DFT results

| crystal | symmetry | case | functional | remark | result |
|---|---|---|---|---|---|
| tetragonal Ce4Te3SeF4 | I4mm, no. 107 | - | PBEsol | - | net moment 0.33 μB/atom |
| cubic Li6NO5I | F-43m, no. 216 | - | SevenNet-l3i5 (machine-learned potential) | - | bulk modulus 53 GPa |
| monoclinic Y4Ga2Sn5 | P2/m, no. 10 | - | r2SCAN | - | electrons per atom (filled shells, Y 4d) 2.1; band centre from the Fermi level (filled shells, Y 4d) -2.23 eV; electrons per atom (filled shells, Ga 4s) 1.0; band centre from the Fermi level (filled shells, Ga 4s) -7.28 eV; electrons per atom (filled shells, Ga 4p) 2.4; band centre from the Fermi level (filled shells, Ga 4p) -3.20 eV |
| orthorhombic RhSn2 | Cmce, no. 64 | Rh_Sn + Sn_Rh antisite pair, charge: 0 | r2SCAN | - | energy to exchange two nearby atoms 2.88 eV |
| huntite-type yttrium iron borate | R32, no. 155 | - | r2SCAN+U shifted to the HSE06 gap | - | onset of direct absorption at 1 per μm 3.90 eV; calculated onset above band gap 0.11 eV; onset of direct absorption at 10 per μm 4.19 eV; direct absorption at 589 nm 0.00 per μm; efficiency of an ideal solar cell 0.5 μm thick by direct absorption 0.1 % |
| tetragonal Pb3SnSe4(100) | I4/mmm, no. 139 | film 12.1 angstroms in thickness | HSE06 | - | surface electron affinity 3.20 eV |
| triclinic TlAlSn2F8 | P-1, no. 2 | - | HSE06 | - | calculated least direct gap 4.43 eV; calculated band gap with spin-orbit coupling 4.08 eV; calculated least direct gap with spin-orbit coupling 4.27 eV |
| monoclinic Bi2(SeO3)2(SeO4) | C2/c, no. 15 | - | r2SCAN | - | vibrational free energy (50 K) 63 meV/atom; vibrational free energy (100 K) 60 meV/atom; vibrational free energy (200 K) 46 meV/atom; vibrational free energy (298 K) 24 meV/atom; vibrational free energy (600 K) -79 meV/atom; vibrational free energy (1000 K) -272 meV/atom |
| Ti4NbRu | C2/m | - | r2SCAN | metallic, and in good metals electrons carry most of the heat | bulk over shear modulus 2.58; longitudinal sound speed 5.93 km/s; transverse sound speed 3.00 km/s; mean sound speed 3.36 km/s; Debye temperature 395 K; minimum lattice thermal conductivity 1.0 W/(m K) |
| ScAsTe | P4/nmm | - | G₀W₀@HSE06 with spin-orbit coupling | - | margin of the class by G0W0 0.82 eV |
| tetragonal Ag16ZnGa6B8PoS32 | I-4, no. 82 | - | r2SCAN | - | bulk modulus 76 GPa |
| monoclinic Sr2CoRuO6 | C2/m, no. 12 | - | r2SCAN | - | Curie Weiss temperature -105 K |